Simulation summary

Within Boltzmann equation in PET-MAD, on a structure that the potential relaxed and DFT didn't, LiZn2GaO4 (Pmn21) (temperature: 300) is found to have a κ<sub>C</sub>/(κ<sub>P</sub> + κ<sub>C</sub>) at room temperature (phonon BTE, ML potential) of 0.95 %, a four-phonon scattering fraction for heat-carrying phonons at room temperature (BTE, MLIP) of 6.7 %, a phonon mean free path at 50% cumulative lattice thermal conductivity at room temperature (BTE, machine-learning potential) of 120.8 nm, a 300 K lattice thermal conductivity (LTC) along a from the Peierls–Boltzmann equation using a machine-learned potential of 19.34 W m-1 K-1, a lattice thermal conductivity along the b axis at room temperature from the Boltzmann transport equation with a machine-learning potential of 19.91 W m-1 K-1 and a MLIP-based BTE lattice thermal conductivity along c at room temperature of 19.87 W m-1 K-1. TeSe<sub>2</sub> (R-3m, rhombohedral) was studied in HSE06 + spin-orbit coupling, where its undoped electrical conductivity over relaxation time along the a axis at room temperature equals 0.0073 ×10¹⁸ per Ω m s, its undoped electrical conductivity over relaxation time along the a axis at 600 K equals 0.39 ×10¹⁸ per Ω m s, its undoped electrical conductivity over relaxation time along the a axis at 900 K equals 1.7 ×10¹⁸ per Ω m s, its intrinsic σ/τ along c at room temperature equals 0.0025 ×10¹⁸ per Ω m s, its intrinsic σ/τ along c at 600 K equals 0.13 ×10¹⁸ per Ω m s and its intrinsic σ/τ along c at 900 K equals 0.54 ×10¹⁸ per Ω m s. Within r2SCAN, Zr5Si2Sb2 (Cmce) is found to have a net magnetic moment μ of 0.0 Bohr magnetons per atom. Within r2SCAN, SnGe (P-3m1, trigonal) ((0001) biaxial strain, ε = -0.8%) is found to have a D(E) averaged from about 0.2 eV below to about 0.2 eV above E<sub>F</sub> of 0.197 states/eV per atom, a ⟨v<sub>F</sub>⟩ of 4.633 10⁵ m/s, an E<sub>strain</sub> of 1.319 meV/atom and an average in-plane stress (tensile positive) of -0.822 GPa. Pt<sub>2</sub>RhCo<sub>4</sub>Ni (P4/mmm, tetragonal) was studied in rVV10 (remark: without LO-TO splitting), where its top zone-centre optical mode equals 245 cm-1. Within r²SCAN+rVV10 shifted to the HSE06 gap, CaBi2O4 (R-3m) is found to have a photon energy hν at the 1 per micron onset of direct absorption of 3.48 eV, a calculated absorption onset relative to the band gap of 0.27 eV, a photon energy hν at the 10 per micron onset of direct absorption of 3.59 eV, an α<sub>dir</sub>(589 nm) of 0.00 per μm and a theoretical maximum power conversion efficiency of a 0.5 μm thick solar cell from direct absorption of 1.2 %. Ag<sub>5</sub>SbS<sub>4</sub> (C2/m, monoclinic) (uniaxial [100] strain of +2%, laterally clamped) was studied in r2SCAN, where its E<sub>strain</sub> equals 2.705 meV/atom and its longitudinal stress in uniaxial tension (+) or compression (−) equals 2.176 GPa. Within OFR2, Cs2FeSe2O6 (R-3m) (remark: doubtful: it includes the strain energy of another functional's geometry) is found to have a formation energy per atom of -1.3 eV/atom. Cu<sub>8</sub>TeS<sub>4</sub> (Cm, monoclinic) was studied in r2SCAN, where its shortest Cu–S bond length equals 2.19 angstrom and its shortest Cu–Te bond length equals 2.59 angstrom. Within r²SCAN+U, a (10-14)-oriented AlCrF<sub>6</sub> surface (R-3, rhombohedral) (terminated by 2 F, with AlCrF<sub>2</sub> beneath) is found to have a site-projected magnetic moment of the outermost Cr atoms of 2.25 Bohr magnetons. InGaP<sub>2</sub> (112) (P-4m2) [zincblende (110)] deposited on MgGeAs<sub>2</sub> (110) (I-42d) was studied in r²SCAN+rVV10 with dielectric-dependent hybrid r²SCAN band edges (remark: not checked against measurements), where its band offset VBM(InGaP<sub>2</sub>) − VBM(MgGeAs<sub>2</sub>) equals 0.00 eV and its band offset CBM(InGaP<sub>2</sub>) − CBM(MgGeAs<sub>2</sub>) equals 0.22 eV. Within MACE-MPA-0 (machine-learned potential), IrRhZnGa (F-43m, cubic) is found to have a formation energy per atom of -0.5 eV/atom. Within r2SCAN, Lu<sub>2</sub>Ti<sub>2</sub>O<sub>7</sub> (P2<sub>1</sub>, monoclinic) is found to have an ε<sub>s</sub> of 29. a (0001)-oriented Mg<sub>2</sub>Al<sub>2</sub>Se<sub>5</sub> surface (P-3m1, trigonal) (Se-terminated, with Al beneath) was studied in r²SCAN+rVV10, where its surface energy σ equals 0.1 J/m^2. Within mBEEF, ZnHgSn<sub>2</sub>As<sub>4</sub> (I-4, tetragonal) is found to have a formation energy per atom of -0.1 eV/atom. SrIr<sub>2</sub>Si<sub>2</sub> (I4/mmm, tetragonal) was studied in r2SCAN, where its shortest Ir–Si bond length equals 2.40 angstrom and its shortest Sr–Si bond length equals 3.24 angstrom. Within MACE-MPA-0+D3(BJ) (machine-learned potential), a two-dimensional (2D) nanosheet of Zr<sub>3</sub>Ti<sub>2</sub>S<sub>10</sub> (C2/m, monoclinic) (2-layer stack) (remark: doubtful) is found to have an energy of cleavage of 0.4 J/m^2. Within r²SCAN+rVV10, C<sub>24</sub>H<sub>22</sub>O<sub>4</sub> (P-1, triclinic) is found to have a cell volume per atom of 9 Å³ per atom. Within r²SCAN+rVV10, C<sub>6</sub>H<sub>4</sub>KNO<sub>3</sub> (P2<sub>1</sub>/c, monoclinic) is found to have an average Bader volume per K atom of 18.6 Å³, an average Bader volume per C atom of 9.9 Å³, an average Bader volume per O atom of 15.0 Å³, an average Bader volume per N atom of 7.2 Å³ and an average Bader volume per H atom of 6.6 Å³. Within HSE06, a (100)-oriented zinc blende ZnSe surface (terminated by half a layer of Zn, with Se beneath, from the bulk band edges) is found to have a VBM depth below vacuum of 5.9 eV. In the lab, ZnSe (F-43m) shows a surface ionisation energy of 6.82 eV (vacuum-cleaved surface). Within r²SCAN+rVV10, Ba4TiSb4 (P42/nmc) is found to have an electron effective mass of 1.00 m₀. Within r2SCAN, RbNaHgF<sub>6</sub> (P312, trigonal) is found to have an absolute value of the spin moment μ<sub>S</sub> at the Hg site (SOC included) of 0.58 Bohr magnetons, an absolute value of the spin moment μ<sub>S</sub> at the F site (SOC included) of 0.23 Bohr magnetons and a net spin magnetic moment including spin–orbit interaction of 1.96 μB per formula unit. Ba<sub>3</sub>Pt<sub>2</sub>Au<sub>3</sub> (Cmcm, orthorhombic) was studied in r2SCAN, where its avg. Bader charge (Ba) equals 1.35 e, its avg. Bader charge (Pt) equals -0.94 e and its avg. Bader charge (Au) equals -0.73 e. a TiO<sub>2</sub> (101) (I4<sub>1</sub>/amd)/SnWO<sub>4</sub> (010) (Pnna) junction was studied in r²SCAN+rVV10, where its work of separation (WoS) equals 0.35 J/m^2, its shortest nearest-neighbour distance across the interface equals 2.48 angstrom and its interface dipole barrier equals -0.07 eV. Within PET-OMat-S (machine-learned potential), Ag<sub>2</sub>CdGeSe<sub>3</sub>Te (Cm, monoclinic) ((010) biaxial strain, ε = -0.8%) is found to have a wavenumber of the lowest-lying optical phonon at the Brillouin zone centre (negative if imaginary) of 27.87 cm-1. Ti<sub>5</sub>Si<sub>2</sub>Sb<sub>2</sub> (Cmce, orthorhombic) was studied in r2SCAN, where its density of states at the Fermi energy including spin-orbit interaction equals 0.63 per eV per atom. A P<sub>Ga</sub> center in wurtzite GaP (growth conditions most conducive to defect formation) was studied in r²SCAN with HSE06 band edges, where its defect formation energy at mid-gap equals 1.94 eV. ZrPdGe (Pnma, orthorhombic) was studied in r2SCAN, where its L* equals 76, its CIE a* equals 1, its b* equals 2 and its CIE 1976 a,b chroma equals 2. Fe<sub>5</sub>Co<sub>2</sub> (I4/mmm, tetragonal) was studied in r2SCAN, where its first-neighbor distance r(Co–Co) equals 2.44 angstrom, its shortest Fe–Co bond length equals 2.44 angstrom and its first-neighbor distance r(Fe–Fe) equals 2.47 angstrom. C<sub>18</sub>H<sub>10</sub>S<sub>4</sub> (P-1, triclinic) was studied in HISS, where its calculated direct band gap equals 1.656 eV and its harmonic mean of the directional hole effective masses equals 1.574 m₀. Within r2SCAN, CaAgGa<sub>4</sub> (Cmcm, orthorhombic) is found to have an unscreened Drude ħω_p of 4.67 eV, a minimum Drude plasma frequency over polarization directions of 3.95 eV, a lowest plasmon energy ħω_pl of 12.91 eV, a negative of the ratio of the real to the imaginary part of the permittivity at 633 nm of 0.64, an α<sub>s</sub> (opaque sample) of 26 % and a fraction of daylight transmitted by a 10-nm-thick film of 15 %. Within PBEsol, CaGeO<sub>3</sub> (Pm-3m, cubic) (same cell size and shape as CaSiO<sub>3</sub>) is found to have an ε<sub>s</sub> of 21. In the lab, unstrained CaGeO3 (phase not stated) shows a static permittivity of 8.9 (ceramic, at 10 GHz).